Simulation summary

compound & space group & method & magnetic moment per atom [μB/atom] \\
\hline
SrOs$_2$O$_6$ (strontium osmium oxide) & No. 38 & r2SCAN & 0.00 \\
NiPdO$_2$ (nickel palladium oxide) & No. 166 & PBEsol & 0.00 \\
Ni$_2$MnCl$_6$ (nickel manganese chloride) & No. 162 & r2SCAN+rVV10 & 0.00 \\
RbF (rubidium fluoride) & No. 194 & r2SCAN & 0.00 \\
ZnRh$_2$O$_4$ (zinc rhodium oxide) & No. 227 & r2SCAN & 0.00 \\
BaGa$_2$Se$_4$ (barium gallium selenide) & No. 82 & r2SCAN+rVV10 & 0.00 \\
LaIr$_4$PbB$_4$ (lanthanum iridium lead boride) & No. 22 & r2SCAN & 0.00 \\
Na3BP2 & P21/c & r2SCAN & 0.00 \\
Lu$_2$MgTiO$_6$ (lutetium magnesium titanium oxide) & No. 14 & r2SCANh & 0.00 \\
MgAl$_2$Se$_4$ (magnesium aluminum selenide) & No. 166 & r2SCAN+rVV10 & 0.00 \\
K$_2$MgTiO$_4$ (potassium magnesium titanium oxide) & No. 10 & HSE06 & 0.00 \\
RbLaHf$_2$O$_6$ (rubidium lanthanum hafnium oxide) & No. 26 & r2SCAN & 0.00 \\